DFT results

When Sr2ScGaS5 (space group No. 36) is calculated with r2SCAN, the C_v(50 K) is 54.0 J/(mol K), the C_v(100 K) is 125.1 J/(mol K), the C_v(200 K) is 187.2 J/(mol K), the C_v(298 K) is 206.1 J/(mol K), the C_v(600 K) is 219.6 J/(mol K) and the C_v(1000 K) is 222.3 J/(mol K).
We ran PBEsol+DMFT on L12 VPt3 (under uniaxial strain of +2% in the [111] direction, other dimensions fixed) and found that its electronic specific heat coefficient C_el/T is 44.44 mJ/(mol K²).
Experimentally, Mn (α, I-43m) at ambient pressure has a Sommerfeld coefficient of 13.8 mJ/(mol K²). When Mn (space group P63/mmc) (at 10 GPa, started as P63/mmc) is calculated with PBEsol+DMFT, the electronic specific heat coefficient C_el/T is 4.388 mJ/(mol K²).
We ran r2SCAN on Pd2AgAu5 (space group No. 55) and found that its distance to the convex hull is 3 meV per atom, its cohesive energy of the solid is 3.63 eV atom⁻¹, its DOS at the Fermi level is 0.30 per eV per atom, its Sommerfeld parameter γ from the bare DOS at E_F is 5.76 mJ/(mol K²), its ρ is 16.15 g cm⁻³ and its energy of formation including the spin-orbit interaction is -0.108 eV atom⁻¹.
We ran r2SCAN on Ta2Nb5Ru (space group No. 55) and found that its distance to the convex hull is 10 meV per atom, its cohesive energy of the solid is 6.95 eV atom⁻¹, its DOS at the Fermi level is 0.87 per eV per atom, its Sommerfeld parameter γ from the bare DOS at E_F is 16.48 mJ/(mol K²), its ρ is 11.09 g cm⁻³ and its energy of formation including the spin-orbit interaction is -0.157 eV atom⁻¹.
When Mn2ScO6 (space group P-31m) is calculated with r2SCAN+U, the distance to the convex hull is 82 meV per atom, the DOS at the Fermi level is 0.80 per eV per atom, the Sommerfeld parameter γ from the bare DOS at E_F is 16.92 mJ/(mol K²) and the ρ is 4.51 g cm⁻³.
When K2Pb3ThF12 (space group No. 174) (element: F) is calculated with PET-MAD, harmonic, on a structure that the potential relaxed and DFT didn't, the upper-to-lower edge frequency ratio of the lowest phonon band gap (machine-learning potential, 1 if no gap) is 1.13, the ZPE (MLIP) is 34.0 meV per atom, the vibrational entropy at 298 K from a machine-learning potential is 605 J/(mol K), the F phonon band center (MLIP) is 222 1/cm, the average F force constant (MLIP) is 63 N/m and the MLIP-predicted per-axis RMS thermal displacement of F atoms at 0 K is 0.070 Å.
We ran PBEsol+DMFT on Ru3Al2Si (space group No. 65) and found that its electronic specific heat coefficient C_el/T is 9.252 mJ/(mol K²).
We ran PBEsol+DMFT on 1T-vanadium disulfide (VS2) (4.5 GPa) and found that its electronic specific heat coefficient C_el/T is 6.594 mJ/(mol K²).
We ran r2SCAN on amorphous Mg70Zn27Ag3 alloy (at.%) (remark: a learned potential made the glass) and found that its lattice vibrational entropy at 300 K is 4.17 k_B per atom and its zero-point vibrational energy is 30.7 meV per atom.
We ran PET-OMat, harmonic, on a structure that the potential relaxed and DFT didn't on CoPtGa2O6 (space group No. 58) and found that its upper-to-lower edge frequency ratio of the lowest phonon band gap (machine-learning potential, 1 if no gap) is 1, its ZPE (MLIP) is 66.8 meV per atom and its vibrational entropy at 298 K from a machine-learning potential is 187 J/(mol K).
When Y2Cu7Al (space group P-4m2) is calculated with r2SCAN, the distance to the convex hull is 82 meV per atom, the cohesive energy of the solid is 4.11 eV atom⁻¹, the DOS at the Fermi level is 0.50 per eV per atom, the Sommerfeld parameter γ from the bare DOS at E_F is 11.8 mJ/(mol K²) and the ρ is 6.77 g cm⁻³.
We ran r2SCAN on Ca3Cu3Ge (space group C2/m) and found that its distance to the convex hull is 121 meV per atom, its cohesive energy of the solid is 3.37 eV atom⁻¹, its DOS at the Fermi level is 0.45 per eV per atom, its Sommerfeld parameter γ from the bare DOS at E_F is 7.49 mJ/(mol K²) and its ρ is 4.17 g cm⁻³.
When CrCoP2 (space group Pmn21) is calculated with r2SCAN, the distance to the convex hull is 47 meV per atom, the cohesive energy of the solid is 4.24 eV atom⁻¹, the DOS at the Fermi level is 0.35 per eV per atom, the Sommerfeld parameter γ from the bare DOS at E_F is 3.32 mJ/(mol K²) and the ρ is 5.81 g cm⁻³.
We ran r2SCAN, harmonic, at constant volume on NaTaN2 (space group I-42d) and found that its C_V(298 K) from r2SCAN harmonic phonons is 76.4 J/(mol K).
When NbRu3Si2 (space group P4/mmm) is calculated with r2SCAN, the distance to the convex hull is 43 meV per atom, the cohesive energy of the solid is 6.34 eV atom⁻¹, the DOS at the Fermi level is 0.51 per eV per atom, the Sommerfeld parameter γ from the bare DOS at E_F is 7.26 mJ/(mol K²) and the ρ is 9.32 g cm⁻³.
We ran r2SCAN on amorphous W62Ni14Nb13Mo11 alloy (at.%) (remark: a learned potential made the glass; some cells are partly ordered) and found that its lattice vibrational entropy at 300 K is 4.35 k_B per atom and its zero-point vibrational energy is 28.0 meV per atom.
We ran r2SCAN on HfZnGa (space group No. 187) and found that its distance to the convex hull is 22 meV per atom, its cohesive energy of the solid is 3.99 eV atom⁻¹, its DOS at the Fermi level is 0.33 per eV per atom, its Sommerfeld parameter γ from the bare DOS at E_F is 2.31 mJ/(mol K²), its ρ is 10.48 g cm⁻³ and its energy of formation including the spin-orbit interaction is -0.435 eV atom⁻¹.
We ran r2SCAN on BaMg11 (space group No. 141) and found that its distance to the convex hull is 0.0 meV per atom, its cohesive energy of the solid is 1.79 eV atom⁻¹, its DOS at the Fermi level is 0.31 per eV per atom, its Sommerfeld parameter γ from the bare DOS at E_F is 8.6 mJ/(mol K²) and its ρ is 2.15 g cm⁻³.
When BaCa2P2 (space group No. 164) is calculated with a learned potential, harmonic, at constant volume, on a structure that the potential relaxed and DFT didn't, the lattice specific heat C_v at 298 K (harmonic phonons, ML potential) is 116.5 J/(mol K).
We ran PBEsol+DMFT on SrMg2Rh4Si4 (space group No. 121) (5 GPa) and found that its electronic specific heat coefficient C_el/T is 10.35 mJ/(mol K²).
When A15 V3Al is calculated with PBEsol+DMFT, the electronic specific heat coefficient C_el/T is 31.904 mJ/(mol K²).
When Hf2ZrN4 (space group Cmcm) is calculated with r2SCAN, harmonic, the ω_upper/ω_lower of the lowest phonon gap (r2SCAN, 1 if none) is 1, the zero-point energy E_ZP from r2SCAN phonons is 67.3 meV per atom and the DFT (r2SCAN) vibrational entropy at T = 298 K is 138.6 J/(mol K).
We ran r2SCAN on CaYNi2Si4 (space group No. 38) and found that its distance to the convex hull is 0.0 meV per atom, its cohesive energy of the solid is 5.02 eV atom⁻¹, its DOS at the Fermi level is 0.33 per eV per atom, its Sommerfeld parameter γ from the bare DOS at E_F is 6.24 mJ/(mol K²) and its ρ is 4.54 g cm⁻³.
We ran r2SCAN on Sc2CoSi2 (space group No. 55) and found that its distance to the convex hull is 94 meV per atom, its cohesive energy of the solid is 5.15 eV atom⁻¹, its DOS at the Fermi level is 0.50 per eV per atom, its Sommerfeld parameter γ from the bare DOS at E_F is 5.85 mJ/(mol K²) and its ρ is 4.31 g cm⁻³.
In the lab, PbS (Fm-3m) shows a standard entropy of 91.3 J/(mol K) (cubic, 298 K). When galena (PbS) (space group Fm-3m) is calculated with r2SCAN+rVV10, the lattice vibrational entropy at 50 K is 18.4 J/(mol K), the lattice vibrational entropy at 100 K is 41.0 J/(mol K), the lattice vibrational entropy at 200 K is 71.2 J/(mol K), the lattice vibrational entropy at 298 K is 90.2 J/(mol K), the lattice vibrational entropy at 600 K is 124.4 J/(mol K) and the lattice vibrational entropy at 1000 K is 149.8 J/(mol K).
We ran r2SCAN on NaAmO2 (space group No. 141) and found that its distance to the convex hull is 0.0 meV per atom, its cohesive energy of the solid is 4.86 eV atom⁻¹, its DOS at the Fermi level is 0.39 per eV per atom, its Sommerfeld parameter γ from the bare DOS at E_F is 3.64 mJ/(mol K²), its ρ is 8.39 g cm⁻³ and its energy of formation including the spin-orbit interaction is -2.641 eV atom⁻¹.
When CrMn3Ga2C2 (space group No. 156) is calculated with r2SCAN, the distance to the convex hull is 7 meV per atom, the cohesive energy of the solid is 4.41 eV atom⁻¹, the DOS at the Fermi level is 0.33 per eV per atom, the Sommerfeld parameter γ from the bare DOS at E_F is 6.16 mJ/(mol K²) and the ρ is 6.90 g cm⁻³.
We ran PBEsol+DMFT on RuSi2 (space group No. 140) and found that its electronic specific heat coefficient C_el/T is 3.105 mJ/(mol K²).
We ran PBEsol+DMFT on CuTi2P3 (space group No. 115) and found that its electronic specific heat coefficient C_el/T is 8.418 mJ/(mol K²).
We ran r2SCAN on Co2Rh2IrPt2 (space group C2/m) and found that its distance to the convex hull is 79 meV per atom, its cohesive energy of the solid is 5.56 eV atom⁻¹, its DOS at the Fermi level is 1.08 per eV per atom, its Sommerfeld parameter γ from the bare DOS at E_F is 17.85 mJ/(mol K²), its ρ is 15.74 g cm⁻³ and its energy of formation including the spin-orbit interaction is -0.014 eV atom⁻¹.
When Ge5Si11 (space group No. 8) is calculated with r2SCAN, the lattice vibrational entropy at 50 K is 24 J/(mol K), the lattice vibrational entropy at 100 K is 93 J/(mol K), the lattice vibrational entropy at 200 K is 238 J/(mol K), the lattice vibrational entropy at 298 K is 360 J/(mol K), the lattice vibrational entropy at 600 K is 613 J/(mol K) and the lattice vibrational entropy at 1000 K is 810 J/(mol K).